Simulation summary

Task: estimate the r2SCAN meta-GGA result for BeCdSn2P4 [I-4].
Answer: density 4.44 g/cm³, energy above competing phases 28 meV/atom and cohesive energy 3.33 eV/atom